## monoclinic fergusonite LuNbO4, Si substitutional on Nb
the study of a defect (r2SCAN, along one configuration coordinate) results
full width at half-maximum (FWHM) of the defect-related PL band at 300 K: 0.73 eV
total Huang-Rhys (HR) factor of the defect centre: 23.7